Computed values

## zirconium monosulfide [P4/nmm, tetragonal]
DFT (r2SCAN) results
thermal pressure slope ∂P<sub>th</sub>/∂T along a at 300 K: 6.2 MPa/K
thermal pressure coefficient along the b axis at 300 K: 6.2 MPa/K
compressive thermal stress along c per unit temperature rise in a fixed cell at 300 K: 2.6 MPa/K

## Al<sub>8</sub>LaMn<sub>4</sub> [I4/mmm, tetragonal]
DFT (r2SCAN) results
thermal pressure slope ∂P<sub>th</sub>/∂T along a at 300 K: 3.6 MPa/K
thermal pressure coefficient along the b axis at 300 K: 3.6 MPa/K
compressive thermal stress along c per unit temperature rise in a fixed cell at 300 K: 3.8 MPa/K

## stannite Cu2HgSnTe4
r2SCAN+rVV10 results
thermal pressure slope ∂P<sub>th</sub>/∂T along a at 300 K: 1.5 MPa/K
thermal pressure coefficient along the b axis at 300 K: 1.5 MPa/K
compressive thermal stress along c per unit temperature rise in a fixed cell at 300 K: 1.4 MPa/K

## Al<sub>7</sub>GaO<sub>12</sub> [R-3, rhombohedral]
DFT (r2SCAN) results
thermal pressure slope ∂P<sub>th</sub>/∂T along a at 300 K: 4.2 MPa/K
thermal pressure coefficient along the b axis at 300 K: 4.2 MPa/K
compressive thermal stress along c per unit temperature rise in a fixed cell at 300 K: 4.2 MPa/K